Simulation summary

r2SCAN + SOC run on NiRhAs (space group P4/nmm) (remark: The undoped crystal's own electrons and holes change the coefficient by 10 μV/K or more up to 10²¹ per cm³ at 300 K, up to 10²¹ at 600 K and up to 10²¹ at 900 K, and the second set's often at heavier doping and lower temperature too. Those values, of which some even have their sign reversed, hang on the overlap, and on giving electrons and holes the same relaxation time. r2SCAN can close a real gap. HSE06 gives these bands no gap) finished: undoped Seebeck coefficient with scattering by density of states (300 K) = -5 μV/K, undoped Seebeck coefficient with scattering by density of states (600 K) = -12 μV/K, undoped Seebeck coefficient with scattering by density of states (900 K) = -17 μV/K
HSE06 + SOC run on KZnAs (space group P6_3/mmc) finished: undoped Seebeck coefficient with scattering by density of states (600 K) = -921 μV/K, undoped Seebeck coefficient with scattering by density of states (900 K) = -635 μV/K
r2SCAN + SOC run on Ga2Te2Se (space group Cc) finished: undoped Seebeck coefficient with scattering by density of states (600 K) = -504 μV/K, undoped Seebeck coefficient with scattering by density of states (900 K) = -224 μV/K
r2SCAN + SOC run on BeCdGe2P4 (space group I-4) finished: undoped Seebeck coefficient with scattering by density of states (600 K) = -386 μV/K, undoped Seebeck coefficient with scattering by density of states (900 K) = -189 μV/K
r2SCAN + SOC run on CuGa5S8 (space group P-42m) finished: undoped Seebeck coefficient with scattering by density of states (900 K) = -721 μV/K
r2SCAN + SOC run on AgCd2GaSe4 (space group I-42m) (remark: The undoped crystal's own electrons and holes change the coefficient by 10 μV/K or more up to 10¹⁸ per cm³ at 900 K, and the second set's often at heavier doping and lower temperature too. Those values hang on the gap, and on giving electrons and holes the same relaxation time. r2SCAN usually makes a gap too narrow. HSE06 gives these bands a gap of 1.39 eV) finished: undoped Seebeck coefficient with scattering by density of states (600 K) = -713 μV/K, undoped Seebeck coefficient with scattering by density of states (900 K) = -458 μV/K
HSE06 + SOC run on WC-type niobium nitride (space group P-6m2) finished: undoped Seebeck coefficient with scattering by density of states (300 K) = 75 μV/K, undoped Seebeck coefficient with scattering by density of states (600 K) = 61 μV/K, undoped Seebeck coefficient with scattering by density of states (900 K) = 45 μV/K
r2SCAN + SOC run on YInSeS (space group P-6m2) (remark: The undoped crystal's own electrons and holes change the coefficient by 10 μV/K or more up to 10¹⁸ per cm³ at 900 K, and the second set's often at heavier doping and lower temperature too. Those values hang on the gap, and on giving electrons and holes the same relaxation time. r2SCAN usually makes a gap too narrow. HSE06 gives these bands a gap of 1.16 eV) finished: undoped Seebeck coefficient with scattering by density of states (600 K) = 724 μV/K, undoped Seebeck coefficient with scattering by density of states (900 K) = 514 μV/K
HSE06 + SOC run on Sc2O2Te (space group I4/mmm) finished: undoped Seebeck coefficient with scattering by density of states (300 K) = 489 μV/K, undoped Seebeck coefficient with scattering by density of states (600 K) = 265 μV/K, undoped Seebeck coefficient with scattering by density of states (900 K) = 189 μV/K
r2SCAN + SOC run on Bi4SiSe7 (space group P-3m1) (remark: The undoped crystal's own electrons and holes change the coefficient by 10 μV/K or more up to 10¹⁹ per cm³ at 300 K, up to 10²⁰ at 600 K and up to 10²¹ at 900 K, and the second set's often at heavier doping and lower temperature too. Those values, of which some even have their sign reversed, hang on the gap, and on giving electrons and holes the same relaxation time. r2SCAN usually makes a gap too narrow. HSE06 gives these bands a gap of 0.22 eV) finished: undoped Seebeck coefficient with scattering by density of states (300 K) = -172 μV/K, undoped Seebeck coefficient with scattering by density of states (600 K) = -88 μV/K, undoped Seebeck coefficient with scattering by density of states (900 K) = -67 μV/K
r2SCAN + SOC run on beta-lead dioxide (space group P4_2/mnm) (remark: The undoped crystal's own electrons and holes change the coefficient by 10 μV/K or more up to 10²⁰ per cm³ at 300 K, up to 10²¹ at 600 K and up to 10²¹ at 900 K, and the second set's often at heavier doping and lower temperature too. Those values, of which some even have their sign reversed, hang on the overlap, and on giving electrons and holes the same relaxation time. r2SCAN can close a real gap) finished: undoped Seebeck coefficient with scattering by density of states (300 K) = -166 μV/K, undoped Seebeck coefficient with scattering by density of states (600 K) = -97 μV/K, undoped Seebeck coefficient with scattering by density of states (900 K) = -66 μV/K
r2SCAN + SOC run on AsTeSe (space group C2/m) (remark: The undoped crystal's own electrons and holes change the coefficient by 10 μV/K or more up to 10¹⁹ per cm³ at 600 K and up to 10¹⁹ at 900 K, and the second set's often at heavier doping and lower temperature too. Those values hang on the gap, and on giving electrons and holes the same relaxation time. r2SCAN usually makes a gap too narrow. HSE06 gives these bands a gap of 0.43 eV) finished: undoped Seebeck coefficient with scattering by density of states (300 K) = 236 μV/K, undoped Seebeck coefficient with scattering by density of states (600 K) = 142 μV/K, undoped Seebeck coefficient with scattering by density of states (900 K) = 105 μV/K